We ran r2SCAN+U on Cr2GeNiO6 (R3) and found that its electric field gradient (EFG) Vzz at nickel nuclei is 0.40 ×10²¹ V/m², its Ni quadrupolar asymmetry parameter ηQ is 0.00, its absolute value of eQV_zz/h at the nickel nucleus is 1.57 MHz, its frequency of the uppermost Ni NQR line is 0.784 MHz, its electric field gradient (EFG) Vzz at germanium nuclei is 1.81 ×10²¹ V/m² and its Ge quadrupolar asymmetry parameter ηQ is 0.00.
We ran r2SCAN with HSE06 band edges on Ni on Cu's site in YCuSe2 (C2/m) (in the growth that favours it most) and found that its formation energy ΔEf with the Fermi level at the center of the bandgap is 0.72 eV.
We ran hybrid DFT (HSE06) on ordered Mg0.8Zn0.2S0.6Se0.4 (Cm) and found that its average bond length from Zn to its 4 closest atoms is 2.410 Å and its average bond length from Mg to its 4 closest atoms is 2.501 Å.
When intermetallic SrIrSn2 (Cmcm) is calculated with DFT (r2SCAN), the mean imaginary dielectric constant ε₂ due to interband transitions at wavelengths of 800 to 2500 nm is 21.
When PtGe2(110) on top of hexagonal MoS2(0001) is calculated with r2SCAN+rVV10 (remark: this method failed a lab check: work of separation), the ideal work of separation is 0.45 J/m^2.
When the barium silver telluride BaAg4Te3 (P4/mmm) is calculated with hybrid DFT (HSE06), the theoretical minimum vertical gap between the valence and conduction bands is 1.04 eV, the theoretical electronic band gap Eg with SOC included is 0.63 eV and the theoretical direct gap Eg,dir with spin-orbit coupling included is 0.87 eV.
When Sc3FeAl3Ge2 (P-62m) is calculated with DFT (r2SCAN), the largest local spin moment inside an integration sphere is 1.56 μ_B.
We ran r2SCAN+rVV10 on BH4NaO4 (P2_1/c) and found that its second-order elastic constant C46 is -5.0 GPa.